Calculated properties

We ran r2SCAN+rVV10 on cubic NiV₃ (Pm-3n) and found that its bulk modulus is 209 GPa.

We ran hybrid DFT (HSE06) on tetragonal PtCsFrH₂ (P4/nmm) and found that its average volume per atom is 27.8 Å3/atom.